- W2ScYC3 (space group Cm, no. 8): r²SCAN resistivity times mean free path along worst axis 40.2 ×10⁻¹⁶ Ω m²
- GaMgYGe2 (space group P3m1, no. 156): r²SCAN resistivity times mean free path along worst axis 99.8 ×10⁻¹⁶ Ω m²
- VNi3Se3S (space group R3m, no. 160): r²SCAN resistivity times mean free path along worst axis 63.4 ×10⁻¹⁶ Ω m², spin polarisation of current -52 %
- Zr3Co3Ge3H2 (space group P-62m): r²SCAN resistivity times mean free path along worst axis 53.1 ×10⁻¹⁶ Ω m²
- Al7Au2Mg3 (space group R-3m, no. 166): r²SCAN resistivity times mean free path along worst axis 33.1 ×10⁻¹⁶ Ω m²
- Sr2IrAuC (space group P4/mmm): r²SCAN resistivity times mean free path along worst axis 62.0 ×10⁻¹⁶ Ω m²
- SnGa3Zn4La2 (space group P-4m2, no. 115): r²SCAN resistivity times mean free path along worst axis 34.2 ×10⁻¹⁶ Ω m²
- In2Hf6N (space group P-3m1, no. 164): r²SCAN resistivity times mean free path along worst axis 27.4 ×10⁻¹⁶ Ω m², spin polarisation of current -43 %